| Formula | Space group | Method | Remark | Magnetic moment [μB per formula unit] |
|---|---|---|---|---|
| Li2 N1 O2 P1 | #36 | HSE06 | - | 0.00 |
| AcGe2 | I41/amd | r2SCAN | - | 0.00 |
| lead zirconium oxide PbZr15O32 | #1 | r2SCAN0 | - | 0.00 |
| Cr7Ir | I4/mmm | PBEsol | doubtful; another spin order may be lower | 1.14 |
| plutonium monosulphide | #225 | rVV10 | - | 5.72 |
| sodium calcium telluride Na2CaTe | #139 | r2SCAN+rVV10 | - | 0.00 |
| SrFe2HfO6 | R3 | PBE | - | 0.00 |
| zinc gallium tin nitride ZnGa2SnN4 | #7 | r2SCAN+rVV10 | - | 0.00 |
| In2CrO3 | Pnma | PBE+U | another spin order may be lower | 2.99 |
| rhodium zinc antimonide RhZnSb | #62 | r2SCAN | - | 0.00 |
| CaNiSn intermetallic | #62 | r2SCAN | - | 0.00 |
| Fe2CoPt intermetallic | #225 | r2SCAN | - | 8.87 |
| MgHg3S4 | I-42m | r2SCAN | - | 0.00 |
| Fe3 O6 S1 | #146 | r2SCAN | another spin order may be lower | 4.0 |
| scheelite-type calcium molybdenum oxide | - | PBE | - | 0.00 |
| Ni2Sc3B2N3 | I4/mmm | r2SCAN | - | 0.00 |
| Cs3Mg2Cl7 | I4/mmm | r2SCAN+rVV10 | - | 0.00 |
| Sc2NiGa intermetallic | #225 | r2SCAN | - | 0.00 |
| manganese tin oxide MnSn2O6 | #136 | HSE06 | - | 3.00 |
| Ca2Hg | Pnma | r2SCAN | - | 0.00 |
| TaNb2AuC2S | P-6m2 | r2SCAN | - | 0.00 |
| CrAu14Sn | Amm2 | r2SCAN | - | 0.00 |
| Ca3Fe4Sn13 | Pm-3n | LDA | - | 0.00 |
| Hf2FeCo3 intermetallic | #194 | HSE06 | another spin order may be lower | 6.57 |
| Ta2ReOs intermetallic | #225 | r2SCAN | - | 0.00 |
| AcTeBr | Pmmn | r2SCAN+D4 | - | 0.00 |
| Zr2SbP | P63/mmc | r2SCAN | - | 0.00 |
| lithium tantalum niobium nitride LiTaNb2N4 | #58 | r2SCAN | - | 0.00 |
| barium phosphide BaP3 | #12 | r2SCAN+rVV10 | - | 0.00 |
| samarium copper oxide SmCuO3 | #221 | TM | another spin order may be lower | 4.88 |
| Ti6PdAu intermetallic | #200 | r2SCAN | - | 0.00 |
| vanadium hafnium molybdenum oxide V2HfMoO8 | #65 | PBE | another spin order may be lower | 4.00 |